First-principles data

| formula | space group | functional | IPA birefringence Δn(0) in the static limit | spread of the absorption onset energy E_onset between polarisations [eV] | long-wavelength refractive index (IPA) | independent-particle electronic dielectric constant | calculated energy of the absorption threshold above the fundamental gap [eV] |
|---|---|---|---|---|---|---|---|
| AgScP2S6 | P-31c | an independent-particle absorption spectrum (r2SCAN+rVV10, shifted to HSE06's gap) | 0.270 | 0.01 | 2.49 | 6.21 | 0.04 |